Calculated properties

Pt2PdRu in R-3m by r2SCAN -> energy above the ground-state hull 42 meV atom⁻¹, cohesive energy (E_coh) 5.44 eV per atom, density of states at the Fermi level 1.43 per eV per atom, bare Sommerfeld coefficient 13.52 mJ/(mol K²), mass per unit volume 16.86 g/cc, formation enthalpy with spin-orbit coupling -0.001 eV per atom
Bi2MgSc6 in P-62m by r2SCAN -> energy above the ground-state hull 93 meV atom⁻¹, cohesive energy (E_coh) 3.74 eV per atom, density of states at the Fermi level 0.82 per eV per atom, bare Sommerfeld coefficient 17.37 mJ/(mol K²), mass per unit volume 5.35 g/cc, formation enthalpy with spin-orbit coupling -0.336 eV per atom
Al5Ca4 in P63/mmc by r2SCAN -> energy above the ground-state hull 0.0 meV atom⁻¹, cohesive energy (E_coh) 3.24 eV per atom, density of states at the Fermi level 0.49 per eV per atom, bare Sommerfeld coefficient 10.35 mJ/(mol K²), mass per unit volume 2.16 g/cc
La3Au9In2 in Immm by r2SCAN -> energy above the ground-state hull 42 meV atom⁻¹, cohesive energy (E_coh) 4.07 eV per atom, density of states at the Fermi level 0.44 per eV per atom, bare Sommerfeld coefficient 14.4 mJ/(mol K²), mass per unit volume 12.76 g/cc, formation enthalpy with spin-orbit coupling -0.702 eV per atom
Hf2CP in P63/mmc by r2SCAN -> energy above the ground-state hull 25 meV atom⁻¹, cohesive energy (E_coh) 7.17 eV per atom, density of states at the Fermi level 0.37 per eV per atom, bare Sommerfeld coefficient 3.52 mJ/(mol K²), mass per unit volume 10.95 g/cc, formation enthalpy with spin-orbit coupling -1.236 eV per atom
SrAuGa4 in Cmcm by r2SCAN -> energy above the ground-state hull 112 meV atom⁻¹, cohesive energy (E_coh) 3.15 eV per atom, density of states at the Fermi level 0.24 per eV per atom, bare Sommerfeld coefficient 3.36 mJ/(mol K²), mass per unit volume 7.67 g/cc, formation enthalpy with spin-orbit coupling -0.402 eV per atom
TaSrBa2O6 in C2/m by r2SCAN -> energy above the ground-state hull 79 meV atom⁻¹, cohesive energy (E_coh) 6.07 eV per atom, density of states at the Fermi level 0.64 per eV per atom, bare Sommerfeld coefficient 15.0 mJ/(mol K²), mass per unit volume 6.47 g/cc, formation enthalpy with spin-orbit coupling -2.987 eV per atom
Rh2V3 in I4/mmm by r2SCAN -> energy above the ground-state hull 110 meV atom⁻¹, cohesive energy (E_coh) 5.28 eV per atom, density of states at the Fermi level 1.11 per eV per atom, bare Sommerfeld coefficient 13.10 mJ/(mol K²), mass per unit volume 8.82 g/cc